Calculated properties

Within r2SCAN meta-GGA, tetragonal intermetallic BaIrCuGa₂ [P4/mmm, no. 123] is found to have an interband imaginary permittivity ε″ at 0.5 eV of 3.1, an interband imaginary permittivity ε″ at 0.75 eV of 2.2, an interband imaginary permittivity ε″ at 1 eV of 1.9, an interband imaginary permittivity ε″ at 1.25 eV of 2.5, an interband imaginary permittivity ε″ at 1.5 eV of 5.6 and an interband imaginary permittivity ε″ at 2 eV of 10. tetragonal intermetallic Pd₁₂PtZn₃ [P4/mmm, no. 123] was studied in r2SCAN meta-GGA, where its interband imaginary permittivity ε″ at 3 eV equals 10 and its interband imaginary permittivity ε″ at 5 eV equals 5.3. tetragonal intermetallic Y₂RuAg [P4/mmm, no. 123] was studied in r2SCAN meta-GGA, where its interband imaginary permittivity ε″ at 3 eV equals 11 and its interband imaginary permittivity ε″ at 5 eV equals 6.6. Within r2SCAN meta-GGA, tetragonal lanthanum platinum aluminum silicide (La₂Pt₄AlSi₃) [P4̄m2, no. 115] is found to have an interband imaginary permittivity ε″ at 0.5 eV of 66, an interband imaginary permittivity ε″ at 0.75 eV of 45, an interband imaginary permittivity ε″ at 1 eV of 32, an interband imaginary permittivity ε″ at 1.25 eV of 21, an interband imaginary permittivity ε″ at 1.5 eV of 15 and an interband imaginary permittivity ε″ at 2 eV of 10. Within r2SCAN meta-GGA, Mg8NiIr2 [C2/m] is found to have an interband imaginary permittivity ε″ at 0.5 eV of 59, an interband imaginary permittivity ε″ at 0.75 eV of 42, an interband imaginary permittivity ε″ at 1 eV of 36, an interband imaginary permittivity ε″ at 1.25 eV of 33, an interband imaginary permittivity ε″ at 1.5 eV of 22 and an interband imaginary permittivity ε″ at 2 eV of 16. Within r2SCAN meta-GGA, orthorhombic intermetallic CaCu₂Ga₅ [Immm, no. 71] is found to have an interband imaginary permittivity ε″ at 0.5 eV of 41, an interband imaginary permittivity ε″ at 0.75 eV of 44, an interband imaginary permittivity ε″ at 1 eV of 39, an interband imaginary permittivity ε″ at 1.25 eV of 37, an interband imaginary permittivity ε″ at 1.5 eV of 45 and an interband imaginary permittivity ε″ at 2 eV of 39. CuZn5 [P-62m] was studied in r2SCAN meta-GGA, where its interband imaginary permittivity ε″ at 3 eV equals 19 and its interband imaginary permittivity ε″ at 5 eV equals 3.7. orthorhombic intermetallic CaPtCd₂ [Pnma, no. 62] was studied in r2SCAN meta-GGA, where its interband imaginary permittivity ε″ at 0.5 eV equals 99, its interband imaginary permittivity ε″ at 0.75 eV equals 43, its interband imaginary permittivity ε″ at 1 eV equals 39, its interband imaginary permittivity ε″ at 1.25 eV equals 24, its interband imaginary permittivity ε″ at 1.5 eV equals 18 and its interband imaginary permittivity ε″ at 2 eV equals 13. Within r2SCAN meta-GGA, monoclinic intermetallic ScGa₆Al₂ [P2₁/c, no. 14] is found to have an interband imaginary permittivity ε″ at 0.5 eV of 167, an interband imaginary permittivity ε″ at 0.75 eV of 117, an interband imaginary permittivity ε″ at 1 eV of 79, an interband imaginary permittivity ε″ at 1.25 eV of 64, an interband imaginary permittivity ε″ at 1.5 eV of 52 and an interband imaginary permittivity ε″ at 2 eV of 32. Within r2SCAN meta-GGA, rhombohedral intermetallic Pt₂AgIn₄ [R3̄m, no. 166] is found to have an interband imaginary permittivity ε″ at 0.5 eV of 88, an interband imaginary permittivity ε″ at 0.75 eV of 64, an interband imaginary permittivity ε″ at 1 eV of 34, an interband imaginary permittivity ε″ at 1.25 eV of 21, an interband imaginary permittivity ε″ at 1.5 eV of 15 and an interband imaginary permittivity ε″ at 2 eV of 10. Within r2SCAN meta-GGA, orthorhombic intermetallic TaV₆Mo₅ [Cmmm, no. 65] is found to have an interband imaginary permittivity ε″ at 3 eV of 23 and an interband imaginary permittivity ε″ at 5 eV of 16. Within r2SCAN meta-GGA, La3Ni2Zn4 [C2/m] is found to have an interband imaginary permittivity ε″ at 0.5 eV of 94, an interband imaginary permittivity ε″ at 0.75 eV of 60, an interband imaginary permittivity ε″ at 1 eV of 47, an interband imaginary permittivity ε″ at 1.25 eV of 30, an interband imaginary permittivity ε″ at 1.5 eV of 20 and an interband imaginary permittivity ε″ at 2 eV of 15. hexagonal chromium zinc gallium carbide (Cr₄ZnGaC₂) [P6̄m2, no. 187] was studied in r2SCAN meta-GGA, where its interband imaginary permittivity ε″ at 3 eV equals 13 and its interband imaginary permittivity ε″ at 5 eV equals 13. La2CoIn [P4/mmm] was studied in r2SCAN meta-GGA, where its interband imaginary permittivity ε″ at 0.5 eV equals 41, its interband imaginary permittivity ε″ at 0.75 eV equals 25, its interband imaginary permittivity ε″ at 1 eV equals 24, its interband imaginary permittivity ε″ at 1.25 eV equals 29, its interband imaginary permittivity ε″ at 1.5 eV equals 29 and its interband imaginary permittivity ε″ at 2 eV equals 25. B11 ZrAg [P4/nmm] was studied in r2SCAN meta-GGA, where its interband imaginary permittivity ε″ at 3 eV equals 15 and its interband imaginary permittivity ε″ at 5 eV equals 6.7. Within r2SCAN meta-GGA, cubic intermetallic TiNi₄Cu [F4̄3m, no. 216] is found to have an interband imaginary permittivity ε″ at 0.5 eV of 55, an interband imaginary permittivity ε″ at 0.75 eV of 98, an interband imaginary permittivity ε″ at 1 eV of 57, an interband imaginary permittivity ε″ at 1.25 eV of 53, an interband imaginary permittivity ε″ at 1.5 eV of 47 and an interband imaginary permittivity ε″ at 2 eV of 22. orthorhombic intermetallic Zr₆IrZn₅ [Cmmm, no. 65] was studied in r2SCAN meta-GGA, where its interband imaginary permittivity ε″ at 0.5 eV equals 45, its interband imaginary permittivity ε″ at 0.75 eV equals 53, its interband imaginary permittivity ε″ at 1 eV equals 41, its interband imaginary permittivity ε″ at 1.25 eV equals 31, its interband imaginary permittivity ε″ at 1.5 eV equals 28 and its interband imaginary permittivity ε″ at 2 eV equals 25. rhombohedral CuTi₂S₄ was studied in r2SCAN meta-GGA, where its interband imaginary permittivity ε″ at 0.5 eV equals 21, its interband imaginary permittivity ε″ at 0.75 eV equals 12, its interband imaginary permittivity ε″ at 1 eV equals 10, its interband imaginary permittivity ε″ at 1.25 eV equals 10, its interband imaginary permittivity ε″ at 1.5 eV equals 11 and its interband imaginary permittivity ε″ at 2 eV equals 12. orthorhombic holmium manganese germanide (HoMnGe) [Pnma, no. 62] was studied in r2SCAN meta-GGA, where its interband imaginary permittivity ε″ at 0.5 eV equals 34, its interband imaginary permittivity ε″ at 0.75 eV equals 26, its interband imaginary permittivity ε″ at 1 eV equals 22, its interband imaginary permittivity ε″ at 1.25 eV equals 22, its interband imaginary permittivity ε″ at 1.5 eV equals 20 and its interband imaginary permittivity ε″ at 2 eV equals 14. Within r2SCAN meta-GGA, monoclinic AsTeO₅ [C2/c, no. 15] is found to have an interband imaginary permittivity ε″ at 3 eV of 0.95 and an interband imaginary permittivity ε″ at 5 eV of 1.9. tetragonal intermetallic Zr₈Pd₃Zn [P4/mmm, no. 123] was studied in r2SCAN meta-GGA, where its interband imaginary permittivity ε″ at 3 eV equals 13 and its interband imaginary permittivity ε″ at 5 eV equals 10. monoclinic strontium silver germanide (Sr₂Ag₂Ge) [C2/c, no. 15] was studied in r2SCAN meta-GGA, where its interband imaginary permittivity ε″ at 3 eV equals 8.0 and its interband imaginary permittivity ε″ at 5 eV equals 3.7. YMgAgCd [F-43m] was studied in r2SCAN meta-GGA, where its interband imaginary permittivity ε″ at 0.5 eV equals 44, its interband imaginary permittivity ε″ at 0.75 eV equals 42, its interband imaginary permittivity ε″ at 1 eV equals 29, its interband imaginary permittivity ε″ at 1.25 eV equals 23, its interband imaginary permittivity ε″ at 1.5 eV equals 17 and its interband imaginary permittivity ε″ at 2 eV equals 6.3. tetragonal lanthanum nickel bismuth antimonide (La₂Ni₄BiSb₃) [P4̄m2, no. 115] was studied in r2SCAN meta-GGA, where its interband imaginary permittivity ε″ at 0.5 eV equals 70, its interband imaginary permittivity ε″ at 0.75 eV equals 37, its interband imaginary permittivity ε″ at 1 eV equals 26, its interband imaginary permittivity ε″ at 1.25 eV equals 18, its interband imaginary permittivity ε″ at 1.5 eV equals 16 and its interband imaginary permittivity ε″ at 2 eV equals 16. Within r2SCAN meta-GGA, rhombohedral strontium rhodium silicide (SrRh₃Si₇) [R3̄c, no. 167] is found to have an interband imaginary permittivity ε″ at 0.5 eV of 33, an interband imaginary permittivity ε″ at 0.75 eV of 20, an interband imaginary permittivity ε″ at 1 eV of 14, an interband imaginary permittivity ε″ at 1.25 eV of 18, an interband imaginary permittivity ε″ at 1.5 eV of 22 and an interband imaginary permittivity ε″ at 2 eV of 16. Within r²SCAN+rVV10, cubic Ba₆Bi₂NF [Fm3̄m, no. 225] is found to have an interband imaginary permittivity ε″ at 3 eV of 11 and an interband imaginary permittivity ε″ at 5 eV of 3.6. orthorhombic lanthanum gold silicide (LaAuSi₂) [Cmcm, no. 63] was studied in r2SCAN meta-GGA, where its interband imaginary permittivity ε″ at 3 eV equals 15 and its interband imaginary permittivity ε″ at 5 eV equals 7.9. Within r2SCAN meta-GGA, tetragonal titanium platinum antimonide (TiPt₅Sb) [P4/mmm, no. 123] is found to have an interband imaginary permittivity ε″ at 3 eV of 23 and an interband imaginary permittivity ε″ at 5 eV of 6.7. Within r2SCAN meta-GGA, orthorhombic intermetallic La₃Rh₃Ga₂ [Cmcm, no. 63] is found to have an interband imaginary permittivity ε″ at 0.5 eV of 91, an interband imaginary permittivity ε″ at 0.75 eV of 63, an interband imaginary permittivity ε″ at 1 eV of 45, an interband imaginary permittivity ε″ at 1.25 eV of 29, an interband imaginary permittivity ε″ at 1.5 eV of 22 and an interband imaginary permittivity ε″ at 2 eV of 19. Within r2SCAN meta-GGA, orthorhombic intermetallic LaMg₅Rh₆ [Cmmm, no. 65] is found to have an interband imaginary permittivity ε″ at 3 eV of 10 and an interband imaginary permittivity ε″ at 5 eV of 7.5. hexagonal intermetallic Y₃Ir₂In₄ [P6̄, no. 174] was studied in r2SCAN meta-GGA, where its interband imaginary permittivity ε″ at 0.5 eV equals 61, its interband imaginary permittivity ε″ at 0.75 eV equals 45, its interband imaginary permittivity ε″ at 1 eV equals 21, its interband imaginary permittivity ε″ at 1.25 eV equals 18, its interband imaginary permittivity ε″ at 1.5 eV equals 15 and its interband imaginary permittivity ε″ at 2 eV equals 24. orthorhombic intermetallic Mg₆Pt₂Ga [Immm, no. 71] was studied in r2SCAN meta-GGA, where its interband imaginary permittivity ε″ at 3 eV equals 6.8 and its interband imaginary permittivity ε″ at 5 eV equals 3.3.